KLi2PS4 [I-42m]
functional: DFT (r2SCAN)
crystal density: 2.05 g/cm³

V2O5 [Cmcm]
functional: r2SCAN+rVV10
crystal density: 3.35 g/cm³
energy relative to competing phases: 51 meV atom⁻¹
crystal binding energy relative to isolated atoms: 5.89 eV atom⁻¹
observed: V2O5 (Pmmn): density = 3.357 g/cm³, cohesive energy = 5.68 eV per atom (atomization enthalpy at 298 K, from measured heats, thermochemical cycle)

TiV2O7 [P2_1/m]
functional: r2SCAN+U
crystal density: 3.70 g/cm³

LiIr2Ga [Fm-3m]
functional: DFT (r2SCAN)
crystal density: 14.85 g/cm³
crystal binding energy relative to isolated atoms: 5.01 eV atom⁻¹
DOS at E_F: 0.76 per eV per atom

LaAu [Pm-3m]
functional: DFT (PBE)
crystal density: 10.27 g/cm³
energy relative to competing phases: 49 meV atom⁻¹
crystal binding energy relative to isolated atoms: 4.42 eV atom⁻¹
DOS at E_F: 0.90 per eV per atom

NaNH2 [C2/m]
functional: r2SCAN+rVV10
crystal density: 1.79 g/cm³
energy relative to competing phases: 44 meV atom⁻¹
crystal binding energy relative to isolated atoms: 3.04 eV atom⁻¹
observed: NaNH2 (orthorhombic, Fddd): density = 1.39 g/cm³

KCuS [Pnma]
functional: r2SCAN+rVV10
crystal density: 2.61 g/cm³
energy relative to competing phases: 24 meV atom⁻¹
crystal binding energy relative to isolated atoms: 3.54 eV atom⁻¹

Sc2VSi2 [Immm]
functional: DFT (PBE)
crystal density: 3.71 g/cm³
energy relative to competing phases: 149 meV atom⁻¹
crystal binding energy relative to isolated atoms: 5.14 eV atom⁻¹
DOS at E_F: 0.76 per eV per atom

MgNi [P4/mmm]
functional: DFT (r2SCAN)
crystal density: 5.04 g/cm³
energy relative to competing phases: 57 meV atom⁻¹
crystal binding energy relative to isolated atoms: 3.27 eV atom⁻¹
DOS at E_F: 0.36 per eV per atom

GdPb3 [Pm-3m]
functional: DFT (r2SCAN)
crystal density: 11.22 g/cm³
crystal binding energy relative to isolated atoms: 3.50 eV atom⁻¹
DOS at E_F: 0.70 per eV per atom

La2Al2SeS5 [Pmc2_1]
functional: DFT (PBE)
crystal density: 4.42 g/cm³
energy relative to competing phases: 64 meV atom⁻¹
crystal binding energy relative to isolated atoms: 4.90 eV atom⁻¹

CoWN2 [P6_3mc], no spin
functional: DFT (r2SCAN)
crystal density: 11.43 g/cm³
crystal binding energy relative to isolated atoms: 5.59 eV atom⁻¹
DOS at E_F: 1.07 per eV per atom

alpha-VO(SO4) [P4/n]
functional: r2SCAN+U+rVV10
crystal density: 3.52 g/cm³
energy relative to competing phases: 11 meV atom⁻¹
observed: density = 3.36 g/cm³ (α, powder, X-ray density)

Nb5SiB2 [I4/mcm]
functional: DFT (PBE)
crystal density: 7.48 g/cm³
energy relative to competing phases: -24 meV atom⁻¹
crystal binding energy relative to isolated atoms: 7.17 eV atom⁻¹
DOS at E_F: 0.42 per eV per atom

Y2Zn17 [R-3m]
functional: DFT (r2SCAN)
crystal density: 7.29 g/cm³
energy relative to competing phases: -11 meV atom⁻¹
crystal binding energy relative to isolated atoms: 2.03 eV atom⁻¹
DOS at E_F: 0.21 per eV per atom

NiSnSbAs [P-1]
functional: DFT (r2SCAN)
crystal density: 7.13 g/cm³
energy relative to competing phases: 25 meV atom⁻¹
crystal binding energy relative to isolated atoms: 3.48 eV atom⁻¹
DOS at E_F: 0.30 per eV per atom

Mg6Pd [I4/mmm]
functional: DFT (r2SCAN)
crystal density: 2.90 g/cm³
energy relative to competing phases: 40 meV atom⁻¹
crystal binding energy relative to isolated atoms: 2.26 eV atom⁻¹
DOS at E_F: 0.40 per eV per atom

CsAgO [Cmcm]
functional: r2SCAN+rVV10
crystal density: 4.92 g/cm³
energy relative to competing phases: 49 meV atom⁻¹
crystal binding energy relative to isolated atoms: 3.10 eV atom⁻¹
observed: CsAgO (KAgO type, I-4): density = 5.26 g/cm³ (X-ray density)

K3Zn6Sb4As2 [I4/mmm]
functional: r2SCAN+rVV10
crystal density: 4.98 g/cm³
energy relative to competing phases: 10 meV atom⁻¹
crystal binding energy relative to isolated atoms: 2.38 eV atom⁻¹
DOS at E_F: 0.18 per eV per atom

AcAsTe [P21/m]
functional: r2SCAN+D4
crystal density: 7.49 g/cm³
energy relative to competing phases: 10 meV atom⁻¹

TlSbTe2 [C2/m]
functional: r2SCAN+rVV10
crystal density: 7.27 g/cm³
crystal binding energy relative to isolated atoms: 2.76 eV atom⁻¹
observed: TlSbTe2 (R-3m): density = 7.26 g/cm³

VO [R3m]
functional: r2SCAN+U
crystal density: 5.42 g/cm³
energy relative to competing phases: 99 meV atom⁻¹
observed: VO (rock-salt, Fm-3m): density = 5.6 g/cm³ (stoichiometric VO1.00 with many lattice vacancies, pycnometry)

Sr4MgCrO4(CO3)2 [C2]
functional: r2SCAN+U+rVV10
crystal density: 4.44 g/cm³
energy relative to competing phases: 70 meV atom⁻¹

KIrIn5 [P4/mmm]
functional: DFT (r2SCAN)
crystal density: 7.74 g/cm³
energy relative to competing phases: 120 meV atom⁻¹
crystal binding energy relative to isolated atoms: 3.03 eV atom⁻¹
DOS at E_F: 0.42 per eV per atom

CaZrF6 [R-3]
functional: r2SCAN+rVV10
crystal density: 3.21 g/cm³
crystal binding energy relative to isolated atoms: 5.81 eV atom⁻¹

Cs4KBr5 [R-3m]
functional: r2SCAN+rVV10
crystal density: 4.32 g/cm³
energy relative to competing phases: 22 meV atom⁻¹
crystal binding energy relative to isolated atoms: 3.17 eV atom⁻¹

(SF2)(SOF2) [P1]
functional: r2SCAN+D4
crystal density: 2.20 g/cm³
energy relative to competing phases: 181 meV atom⁻¹

NaBC [P63/mmc]
functional: DFT (r2SCAN)
crystal density: 2.68 g/cm³
energy relative to competing phases: 24 meV atom⁻¹
crystal binding energy relative to isolated atoms: 5.08 eV atom⁻¹

KCrCl3 [Pnma]
functional: DFT (r2SCAN)
crystal density: 2.70 g/cm³
crystal binding energy relative to isolated atoms: 3.41 eV atom⁻¹
DOS at E_F: 0.094 per eV per atom

MnSiF6 [Pnn2]
functional: r2SCAN+U
crystal density: 3.36 g/cm³
energy relative to competing phases: 26 meV atom⁻¹

TlBiF6 [R-3]
functional: DFT (r2SCAN)
crystal density: 6.61 g/cm³
energy relative to competing phases: 226 meV atom⁻¹
crystal binding energy relative to isolated atoms: 3.30 eV atom⁻¹

TaZn2 Laves phase
functional: DFT (r2SCAN)
crystal density: 11.86 g/cm³
energy relative to competing phases: -35 meV atom⁻¹
crystal binding energy relative to isolated atoms: 3.79 eV atom⁻¹
DOS at E_F: 0.30 per eV per atom